[r²SCAN] V12RhPt3 in Pmmm: net magnetization = 0.0 μB/atom